Calculated properties

We ran r2SCAN+rVV10 on IrPd₃Y₂ [R3̄m, No. 166] and found that its volume of the conventional unit cell (hexagonal axes) is 326.8 Å³, its number of atoms in the cell is 18 and its volume per atom is 18.16 Å³.
When CuTaW₂ [Fm3̄m, No. 225] is calculated with DFT-PBEsol, the volume of the conventional unit cell is 244.0 Å³, the number of formula units Z is 4 and the volume per atom is 15.25 Å³.
When RuV₄W [Cmmm, No. 65] is calculated with DFT-r2SCAN, the volume of the conventional unit cell is 163.0 Å³, the number of atoms in the cell is 12 and the volume per atom is 13.59 Å³.
When As₂Ga₄NP [Ama2, No. 40] is calculated with GFN1-xTB (tight binding), the volume of the conventional unit cell is 649.5 Å³ and the number of formula units Z is 4.
We ran PET-OMAD-S (machine-learned potential) on beta-LiAl [Fd-3m] and found that its volume of the conventional unit cell (16 atoms) is 252.2 Å³.
We ran OFR2 on C₄SiTaTi₂ [P3m1, No. 156] and found that its volume of the conventional unit cell is 101.3 Å³ and its number of atoms in the cell is 8.
We ran DFT-r2SCAN on Hf₃N₂Ti [Amm2, No. 38] and found that its volume of the conventional unit cell is 175.2 Å³ and its number of formula units Z is 2.
We ran SevenNet-0 (machine-learned potential) on Ca₂CuO₃ [Immm, No. 71] and found that its volume of the conventional unit cell is 153.0 Å³ and its number of atoms in the cell is 12.
When CaRuCoAs2 [I-4m2] is calculated with BEEF-vdW, the volume of the conventional unit cell is 183.0 Å³ and the number of atoms in the cell is 10.
When Mg₂Pd [I4/mmm, No. 139] is calculated with optB86b-vdW, the volume of the conventional unit cell (Z = 2) is 106.3 Å³.
We ran DFT-PBEsol on B2 YZn [Pm-3m] and found that its volume of the conventional unit cell (2 atoms) is 43.56 Å³ and its volume per atom is 21.78 Å³.
We ran SevenNet-0+D3(BJ) (machine-learned potential) on AgLaSeTe [R3̄m, No. 166] and found that its volume of the conventional unit cell (hexagonal axes, 24 atoms) is 684.7 Å³ and its volume per atom is 28.53 Å³.
When Ruddlesden-Popper O₄Sr₂Ti is calculated with DFT-PBE, the volume of the conventional unit cell is 194.3 Å³, the number of atoms in the cell is 14 and the volume per atom is 13.88 Å³.
We ran DFT-PBE on L12 Fe3Ni [Pm-3m] (remark: doubtful) and found that its volume of the conventional unit cell is 46.80 Å³, its number of formula units Z is 1 and its volume per atom is 11.70 Å³.
We ran DFT-r2SCAN on Ni4CuGa [C2/m] and found that its volume of the conventional unit cell is 132.5 Å³ and its number of atoms in the cell is 12.
When Bi₄MoO₁₂W [C2, No. 5] is calculated with PET-OMat-S (machine-learned potential), the volume of the conventional unit cell is 520.1 Å³ and the number of atoms in the cell is 36.